Crystal, Symmetry, Method, Result
Pu2Ti2O5S2, I4/mmm, r2SCAN, magnitude of the Pu spin magnetic moment with spin-orbit coupling 4.20 Bohr magnetons; total spin magnetic moment with spin-orbit coupling 9.73 μB per formula unit
rhombohedral Co5Fe12Y2, No. 166, r²SCAN+SOC, magnetic polarization J (spin only) 1.80 T